First-principles data

## Sr2NiIrGe2 (Ibam)
r2SCAN+rVV10 results
energy of formation: -0.58 eV per atom

## Ir₂Nb₃OSn (Fd3̄m)
r2SCAN results
energy of formation: -0.85 eV per atom

## GaIr₆Ti₅ (Immm)
r2SCAN results
energy of formation: -0.93 eV per atom

## AuRbSSe₂U (C2/m)
r2SCAN+rVV10 results
energy of formation: -1.27 eV per atom

## Bi₂SSe (R3m)
PBEsol results
energy of formation: -0.20 eV per atom

## Sc2Au (I4/mmm)
TPSS results
energy of formation: -0.48 eV per atom

## CoCuBe (P4/mmm)
PBEsol results
energy of formation: -0.05 eV per atom

## AgTiZr (I4mm)
MS-B86bl results
energy of formation: -0.11 eV per atom

## AlSc₂Zn₃ (P6₃/mmc)
r2SCAN results
energy of formation: -0.44 eV per atom

## CaGaRbTe₃ (Cmcm)
r2SCAN+rVV10 results
energy of formation: -1.17 eV per atom

## BaFe₂O₄ (barium monoferrite) (Cmc2₁)
r2SCAN+U results
energy of formation: -2.17 eV per atom

## Ga₂PdPtSr (P4/nmm)
r2SCAN results
energy of formation: -0.81 eV per atom